First-principles data

triclinic C$_{11}$H$_{10}$O$_2$ in P$\bar{1}$, #2
functional: r2SCAN+rVV10
C–H nearest-neighbor distance: 1.08 Å
C–O nearest-neighbor distance: 1.22 Å
nearest-neighbour C–C distance: 1.35 Å

rhombohedral Ba$_3$SrZn$_2$W$_2$O$_{12}$ in R3m, #160, CB electrons
functional: HSE06 + SOC
Seebeck coefficient at 300 K and a carrier concentration of 1e+18 cm⁻³: -665 μV K⁻¹
Seebeck coefficient at 300 K and a carrier concentration of 1e+19 cm⁻³: -467 μV K⁻¹
Seebeck coefficient at 300 K and a carrier concentration of 1e+20 cm⁻³: -273 μV K⁻¹
Seebeck coefficient at 300 K and a carrier concentration of 1e+21 cm⁻³: -104 μV K⁻¹

glassy Zr-W-Cu-Si (14 at.% W, 12 at.% Cu and 9 at.% Si, balance Zr)
functional: r²SCAN
remark: a learned potential made the glass; this method failed its lab check
total thermal conductivity at 300 K: 4.86 W/m-K
electronic thermal conductivity at 300 K: 4.33 W/m-K
κ$_L$(300 K): 0.54 W/m-K

monoclinic K$_2$MoBr$_5$Cl in C2, #5
functional: r2SCAN+U+rVV10
computed bandgap energy: 0.9 eV